{"compound": "orthorhombic Hf₃TiSb₂(011) surface", "space_group": "Immm, orthorhombic", "system": "top layer Hf, then Hf and Hf", "method": "r2SCAN", "workfunction [eV]": 3.66}